Calculated properties

Pna21 CdP2(100) on P4/nmm PrOBr(001) | r²SCAN+rVV10 with HSE06 band edges (remark: 4f levels left out) | Ev(CdP2) - Ev(PrOBr) 3.13 eV | Ec(CdP2) - Ec(PrOBr) -0.13 eV
CuInTe2(110)/AgI(110) heterointerface | r²SCAN+rVV10 with dielectric-dependent hybrid r²SCAN band edges (remark: not checked against measurements) | Ev(CuInTe2) - Ev(AgI) 1.33 eV | Ec(CuInTe2) - Ec(AgI) -0.85 eV
HfSe3(10-1)/RbTmO2(10-14) heterointerface | r²SCAN+rVV10 with HSE06 band edges (remark: 4f levels left out) | Ev(HfSe3) - Ev(RbTmO2) 1.37 eV | Ec(HfSe3) - Ec(RbTmO2) -2.92 eV